Calculated properties

| Compound | Space group | Case | Method | Remark | Result |
|---|---|---|---|---|---|
| tetragonal LaC2 | I4/mmm | - | DFT (r2SCAN) | - | reflection dip wavelength λ_dip 450 nm; reflectivity at the dip wavelength 7 % |
| CdLaAuGa | F-43m | - | hybrid DFT (HSE06) | - | theoretical bandgap 0.00 eV |
| FeCo2Al8 | Immm | - | DFT (r2SCAN) | - | plasma frequency 2.79 eV; root-mean-square Fermi velocity 4.69 ×10⁵ m/s; resistivity–mean free path product (ρλ) 31.5 ×10⁻¹⁶ Ω m²; lowest plasma frequency ω_p 2.13 eV; maximum plasma frequency 3.75 eV; best-axis ρλ 18.4 ×10⁻¹⁶ Ω m² |
| ceria (CeO2) | Fm-3m | interstitial Ru | hybrid DFT (HSE06) | - | (4+/3+) CTL above the VBM 2.09 eV; (4+/3+) CTL below the CBM 1.42 eV; (3+/2+) CTL above the VBM 2.22 eV; (3+/2+) CTL below the CBM 1.29 eV |
| TmCuSn | P63/mmc | electrons | hybrid DFT (HSE06) | - | max. power factor/τ (T = 300 K) 0.12 ×10¹⁰ W/(m K² s); max. power factor/τ (T = 600 K) 0.54 ×10¹⁰ W/(m K² s); max. power factor/τ (T = 900 K) 1.4 ×10¹⁰ W/(m K² s) |
| tusionite (MnSn(BO3)2) | - | evaluated at temperature T = 300 K | r2SCAN+U | - | κ_L 11 W/m-K; isotopically pure κ_ph 11 W/m-K; κ_L at 100 nm grain size 6.8 W/m-K; phonon thermal diffusivity D_ph 4.2 mm²/s; volumetric heat capacity at constant volume 2.58 MJ/(m³ K); C_v-weighted anharmonic phonon linewidth as % of frequency 1.2 |
| Zr4Ge3Si | Pm | - | DFT (r2SCAN) | - | bulk modulus B_0 136 GPa |
| CrTi2Te6 | C2/m | - | r2SCAN+rVV10 | - | Cr-3d N(E_F) per eV per Cr atom 0.17; Ti-3d N(E_F) per eV per Ti atom 0.30; Te-5s N(E_F) per eV per Te atom 0.004; Te-5p N(E_F) per eV per Te atom 0.24 |
| La4SnPb3O4 | I4mm | - | HSE12s+SOC | - | average volume per atom 23.9 Å³/atom |
| Rb2InTiI6 | P-1 | - | r2SCAN+U+rVV10 shifted to the HSE06 gap | - | long-wavelength index of refraction 2.22; high-frequency dielectric constant 4.92; optical constant n at 589 nm 2.35; long-wavelength Δn 0.084; birefringence at a wavelength of 589 nm 0.571; E_onset (direct absorption, α = 1/μm) 1.71 eV |
| TlBrCl4 | C2/c | - | r2SCAN+rVV10 | - | formation energy per atom -0.63 eV atom⁻¹ |
| amorphous Hf81Si19 oxynitride with 28% N | - | - | r2SCAN with HSE06's shift | a learned potential made the glass | theoretical Tauc band gap 3.907 eV; index of refraction (n) for 633 nm light 2.191 |